Calculated properties

SiGe (space group P-6m2)
functional: HSE06
lowest zone-center optical phonon frequency (negative if imaginary): 67.17 1/cm

chalcopyrite silver indium ditelluride, under 1 GPa pressure
functional: PET-MAD-S 1.6 (machine-learned potential)
lowest zone-center optical phonon frequency (negative if imaginary): 20.65 1/cm

V2GaC (space group R-3m)
functional: HSE06
lowest zone-center optical phonon frequency (negative if imaginary): 129.9 1/cm

Au2MgSiO4 (space group C2/m)
functional: r2SCAN+D3(BJ)
lowest zone-center optical phonon frequency (negative if imaginary): 77.43 1/cm

InGa3P2Sb2 (space group Pm), -4.5% uniaxial strain along [100], other dimensions held
functional: SevenNet-l3i5 (machine-learned potential)
lowest zone-center optical phonon frequency (negative if imaginary): 33.13 1/cm

KRhTe2 (space group P-3m1)
functional: PET-MAD-S 1.6 (machine-learned potential)
lowest zone-center optical phonon frequency (negative if imaginary): 87.97 1/cm
orientation-averaged phonon thermal conductivity at 300 K: 5.240 W/m-K
lattice thermal conductivity κ_⊥ (normal to c) at 300 K: 6.804 W/m-K
c-axis phonon thermal conductivity κ_ph at T = 300 K: 2.112 W/m-K
direction-averaged lattice contribution to the thermal conductivity at 300 K with every element isotopically pure: 5.349 W/m-K

BaSrPdAg (space group Amm2), (001)-plane biaxial strain: +2%, cell clamped out of plane
functional: PBEsol
lowest zone-center optical phonon frequency (negative if imaginary): 60.44 1/cm

In2Ga2AsP2Sb (space group P2), under 0.5 GPa pressure
functional: SevenNet-l3i5 (machine-learned potential)
lowest zone-center optical phonon frequency (negative if imaginary): 64.17 1/cm

Cd7Al (space group Fm-3m)
functional: PBEsol
lowest zone-center optical phonon frequency (negative if imaginary): 47.54 1/cm

tin dibromide (SnBr2) (space group C2/m), under 2 GPa pressure
functional: r2SCAN+rVV10
lowest zone-center optical phonon frequency (negative if imaginary): 24.01 1/cm

SrIrZn2 (space group R3m), (0001) in-plane biaxial strain of -3%
functional: SG4
lowest zone-center optical phonon frequency (negative if imaginary): 50.20 1/cm

CaZn3SSe3 (space group P3m1)
functional: r2SCAN
lowest zone-center optical phonon frequency (negative if imaginary): 11.62 1/cm
average ε_∞: 5.494
polarization-averaged long-wavelength refractive index: 2.344